Simulation summary

Task: estimate the AM05 result for Ga2NSb in P3m1.
Answer: cell volume (Z = 1) 76.81 Å³

Q: What does DFT (r2SCAN) give for Ba7TiTa8O16N8 in #6?
A: The conventional cell volume is 564.8 Å³ and the number of formula units Z is 1.

Task: estimate the vdW-DF result for BaCa2Zn2Ga2 in #166.
Answer: unit cell volume (hexagonal axes) 597.7 Å³ and number of atoms in the cell 21

Task: estimate the r2SCAN+rVV10 result for Cs3ScBr6 in #14.
Answer: cell volume (Z = 2) 804.8 Å³ and volume per atom 40.24 Å³

Q: What does DFT-PBEsol give for IrCo2Al2Ga in #139?
A: The unit-cell volume (24 atoms) is 290.3 Å³.

Task: estimate the DFT-PBEsol result for CaZnIn4 in #63.
Answer: conventional cell volume (24 atoms) 574.9 Å³

Q: What does DFT (r2SCAN) give for Sr6Gd12Al12O41 in #8?
A: The conventional cell volume (Z = 2) is 1624 Å³.

Task: estimate the PBE+D3 result for InAlN2 in #156.
Answer: unit cell volume 52.11 Å³ and number of formula units Z 1

Q: What does DFT (r2SCAN) give for Yb2InGe2 in P4/mbm?
A: The unit cell volume is 226.3 Å³ and the number of atoms in the cell is 10.

Q: What does PET-OMAD-S (machine-learned potential) give for CsRbCd2SbAs in Imm2?
A: The cell volume V is 772.3 Å³ and the number of formula units Z is 4.

Q: What does LAK give for chalcopyrite AgFeSe2 in I-42d?
A: The volume of the unit cell (16 atoms) is 412.5 Å³.

Q: What does r2SCAN+rVV10 give for Hg(SH)Cl in #186?
A: The conventional cell volume (Z = 2) is 162.6 Å³.

Q: What does hybrid DFT (HSE06) give for ScAuIn5 in #123?
A: The unit cell volume is 164.8 Å³ and the number of atoms in the cell is 7.

Q: What does DFT-PBEsol give for VGaO3 in #194?
A: The unit cell volume is 103.0 Å³ and the number of formula units Z is 2.

Q: What does DFT (r2SCAN) give for Mo3Re2B4C3 in P-6m2?
A: The volume of the conventional unit cell (12 atoms) is 116.8 Å³.

Q: What does r2SCAN+rVV10 give for Sr2PdZn in #160?
A: The unit cell volume (hexagonal axes) is 392.8 Å³ and the number of atoms in the cell is 12.

Q: What does DFT (r2SCAN) give for Sn3Si2 in #160?
A: The volume of the conventional unit cell (hexagonal axes) is 861.4 Å³ and the number of formula units Z is 6.

Task: estimate the DFT-PBEsol result for WRh3 in #194.
Answer: cell volume V 111.6 Å³, number of atoms in the cell 8 and volume per atom 13.94 Å³

Task: estimate the DFT (r2SCAN) result for MnFePt2Ni4 in #115.
Answer: cell volume 199.5 Å³, number of formula units Z 2 and volume per atom 12.47 Å³

Q: What does PET-MAD-S 1.6 (machine-learned potential) give for Ti4CN3 in #221?
A: The volume of the unit cell is 77.68 Å³, the number of formula units Z is 1 and the volume per atom is 9.711 Å³.

Q: What does r2SCANh give for wurtzite-derived Zn3MoN4?
A: The unit cell volume (16 atoms) is 193.0 Å³.

Task: estimate the MACE-MPA-0 (machine-learned potential) result for Pb2SnNb3O9 in #123.
Answer: volume of the unit cell 209.2 Å³ and number of atoms in the cell 15

Q: What does r2SCAN+rVV10 give for spinel CdAl2S4 in #227?
A: The cell volume V (56 atoms) is 1083 Å³ and the volume per atom is 19.33 Å³.

Task: estimate the DFT (r2SCAN) result for La3Zn2Ag in #164.
Answer: unit cell volume (6 atoms) 161.9 Å³